DFT results

Calculations on L12 VRh3 (ε_[001] = +1.2%, uniaxial) with DFT (LDA) yield a lowest q = 0 optical phonon frequency ν_opt (minus sign if imaginary) of 134.5 cm⁻¹.

Calculations on beta-Al2TiO5 (ε_[001] = -2%, uniaxial) with DFT-r2SCAN yield a lowest q = 0 optical phonon frequency ν_opt (minus sign if imaginary) of 181.1 cm⁻¹, an orientationally averaged electronic relative permittivity εr,∞ of 3.848 and a n∞ (orientational average) of 1.962. Measurements on unstrained Al2TiO5 (Cmcm) find a refractive index of 2.025 (at 589 nm, least principal value).

Calculations on AuInAg2 (space group P4/mmm) with PET-OMat-S (machine-learned potential) yield a lowest q = 0 optical phonon frequency ν_opt (minus sign if imaginary) of 56.20 cm⁻¹.

With MACE-MPA-0 (machine-learned potential), we obtain for Mg2WCu3 (space group P4/mmm) a lowest q = 0 optical phonon frequency ν_opt (minus sign if imaginary) of 77.40 cm⁻¹.

With DFT-HSE06, we obtain for Mg2HgZn5Se8 (space group P3m1) (+3% uniaxial strain along [11-20], other dimensions held) a lowest q = 0 optical phonon frequency ν_opt (minus sign if imaginary) of 19.31 cm⁻¹.

Calculations on BaPtGaSn2 (space group Imm2) with DFT-PBEsol yield a lowest q = 0 optical phonon frequency ν_opt (minus sign if imaginary) of 38.57 cm⁻¹.

With DFT-PBEsol, we obtain for CuInAl3GaO8 (space group R3m) (under biaxial strain of -1% in the (0001) plane) a lowest q = 0 optical phonon frequency ν_opt (minus sign if imaginary) of 85.79 cm⁻¹.

Calculations on SrAgIn (space group Imm2) (-2.25% biaxial strain in the (001) plane) with DFT-r2SCAN yield a lowest q = 0 optical phonon frequency ν_opt (minus sign if imaginary) of 56.93 cm⁻¹.